First-principles data

DFT-r2SCAN predicts that MgIrZn (space group Imma) has a cell volume (12 atoms) of 187.9 Å³.
DFT-PBE predicts that Ba3Y2S6 (space group I4/mmm) has a cell volume of 685.0 Å³ and a number of atoms in the cell of 22.
DFT-r2SCAN predicts that Sc3WN5 (space group P1) has a cell volume of 110.5 Å³ and a number of formula units Z of 1.
DFT-PBEsol predicts that CdZn₇S₇Se (space group P3m1) has a cell volume of 323.4 Å³ and a number of formula units Z of 1.
r2SCAN+rVV10 gives Sn₃IrPO₄ (space group R3) a cell volume (hexagonal axes) of 410.1 Å³ and a number of atoms in the cell of 27.
DFT-PBEsol gives Sn2HfRuO6 (space group P4/mmm) a cell volume (Z = 1) of 128.2 Å³ and a volume per atom of 12.82 Å³.
SevenNet-l3i5 (machine-learned potential) gives Pb₂ZrSnO₆ (space group Amm2) a cell volume (Z = 2) of 294.2 Å³.
DFT-PBEsol gives TiMoSi₂ (space group Pmn2₁) a cell volume (8 atoms) of 113.7 Å³.
DFT-PBE gives In₄Ga₃AlN₈ (space group Pm) a cell volume of 218.1 Å³ and a number of formula units Z of 1.
r2SCAN+rVV10 gives caesium silver bismuth bromide (space group Fm-3m) a cell volume (40 atoms) of 1418 Å³.
PBE+U predicts that Gd₂Ru₃Ga₉ (space group Cmcm) has a cell volume of 963.2 Å³, a number of formula units Z of 4 and a volume per atom of 17.20 Å³.
SOGGA predicts that HfZr₄Cu (space group P4/mmm) has a cell volume of 121.2 Å³ and a number of atoms in the cell of 6.
rev-vdW-DF2 gives Al₂H₂FBr₃ (space group P3m1) a cell volume (Z = 1) of 124.9 Å³.
DFT-PBEsol gives CoPt₂ (space group I4/mmm) a cell volume (Z = 2) of 81.95 Å³.
DFT-PBEsol predicts that TiNbO₄ (space group I-4m2) has a cell volume of 145.7 Å³ and a number of atoms in the cell of 12.
DFT-HSE06 gives Mg₄Nb₂O₉ (space group P6₃/m) a cell volume of 330.6 Å³ and a number of formula units Z of 2.
DFT-HSE06 predicts that SrCdAsH (space group P3m1) has a cell volume (Z = 1) of 86.24 Å³ and a volume per atom of 21.56 Å³.
DFT-PBE gives Cd₂AsI (space group R-3m) a cell volume (hexagonal axes, 12 atoms) of 334.9 Å³ and a volume per atom of 27.91 Å³.
DFT-HSE06 gives In2GaAs2Sb (space group P1) a cell volume of 170.4 Å³, a number of atoms in the cell of 6 and a volume per atom of 28.40 Å³.
DFT-r2SCAN gives HoCrO4 (space group I41/a) a cell volume (Z = 4) of 276.5 Å³.
MACE-MPA-0 (machine-learned potential) predicts that ordered In₀.₅Ga₀.₅Te (space group I222) has a cell volume (16 atoms) of 500.6 Å³ and a volume per atom of 31.29 Å³.
DFT-r2SCAN predicts that chalcopyrite-type LiPN₂ has a cell volume of 148.6 Å³, a number of atoms in the cell of 16 and a volume per atom of 9.290 Å³.
DFT-r2SCAN gives lithium chromite (space group C2/m) a cell volume (8 atoms) of 69.66 Å³.
r2SCAN+rVV10 gives C₁₅H₁₆N₂O₂ (space group P-1) a cell volume (Z = 2) of 637.7 Å³ and a volume per atom of 9.110 Å³.